DFT results

- Mg₅ZnSe₂Te₄ in No. 156: PET-OMAD-S (machine-learned potential) unit cell volume (12 atoms) 359.2 Å³
- MgPbHg₂Te₄ in No. 121: GGA-PBEsol unit cell volume 593.5 Å³, number of formula units Z 2
- ZrRu8 in I4/mmm: PET-OMat-S (machine-learned potential) unit cell volume (18 atoms) 264.3 Å³
- lead metastannate in No. 148: r²SCAN+rVV10 unit cell volume (hexagonal axes, 30 atoms) 491.7 Å³
- K₃Na₃FeCl₈ in No. 12: r²SCAN+U+rVV10 cell volume (30 atoms) 790.5 Å³, volume per atom 26.35 Å³
- PON in P212121: HSE unit cell volume 150.2 Å³, number of formula units Z 4
- LiPbCl₃ in No. 62: r²SCAN cell volume (20 atoms) 456.8 Å³
- SrGa2Al2 in I4/mmm: r²SCAN unit cell volume (Z = 2) 209.1 Å³
- calcium peroxide in No. 71: r²SCAN unit cell volume 76.20 Å³, number of formula units Z 2
- Cd₂OSe in No. 166: GGA-PBEsol unit cell volume (hexagonal axes, Z = 3) 208.4 Å³, volume per atom 17.37 Å³
- lithium fluoride in No. 225: GGA-PBE volume of the conventional unit cell (Z = 4) 67.36 Å³, volume per atom 8.420 Å³
- AlN in Fm-3m: PET-OMat-S+D3(BJ) (machine-learned potential) volume of the conventional unit cell (Z = 4) 65.32 Å³
- TiNb₂WN₄ in No. 25: r²SCAN+SOC unit-cell volume 81.45 Å³, number of formula units Z 1
- Zn₂In₂S₅ in No. 160: PET-OMAD-S+D3(BJ) (machine-learned potential) volume of the unit cell (hexagonal axes) 564.9 Å³, number of formula units Z 3, volume per atom 20.92 Å³
- LaY₃Ag₄O₄ in No. 107: r²SCAN cell volume 458.1 Å³, number of atoms in the cell 24
- CsAlS₂ in No. 15: r²SCAN unit-cell volume (Z = 4) 500.1 Å³
- C8H24AsInSi2 in P-1: r²SCAN+rVV10 conventional cell volume (72 atoms) 723.6 Å³
- W3Pt6Co2Cu in Cmmm: GGA-PBEsol volume of the conventional unit cell (Z = 2) 338.9 Å³
- ZnCdHg8S4Se6 in C222: Stillinger-Weber (force field) unit-cell volume 1051 Å³, number of formula units Z 2
- MgNiSi in Pnma: DFT-LDA volume of the conventional unit cell 162.6 Å³, number of formula units Z 4
- Co₃Ni₂Te in No. 176: r²SCAN unit cell volume 490.3 Å³, number of formula units Z 6
- SrBaAgBi in No. 216: vdW-DF3-opt1 cell volume 533.4 Å³, number of atoms in the cell 16
- LiSnBi in No. 216: PET-OMat-S (machine-learned potential) volume of the unit cell (Z = 4) 388.9 Å³
- Sc₃RhB₇ in No. 63: r²SCAN unit cell volume 446.6 Å³, number of formula units Z 4, volume per atom 10.15 Å³
- Ti₅Ge₂C₃ in No. 166: r²SCAN cell volume (hexagonal axes, 30 atoms) 380.7 Å³
- Ir₈PdPt in No. 83: AM05 unit cell volume 140.9 Å³, number of atoms in the cell 10
- h-scandium nitride in No. 194: GGA-PBEsol unit cell volume (Z = 2) 52.52 Å³, volume per atom 13.13 Å³
- Sr₂PdH₄ in No. 139: LAK unit cell volume 219.7 Å³, number of formula units Z 2
- γ-tricalcium phosphate: r²SCAN unit cell volume (hexagonal axes) 443.8 Å³, number of atoms in the cell 39
- Ti₃C₂Si in No. 194: PET-MAD-S 1.6 (machine-learned potential) unit cell volume 145.0 Å³, number of atoms in the cell 12
- SrY₂NiO₅ in No. 19: r²SCAN+U cell volume V 475.9 Å³, number of formula units Z 4, volume per atom 13.22 Å³
- Ru₄Ti₃Al in No. 229: GGA-PBEsol unit-cell volume (16 atoms) 221.4 Å³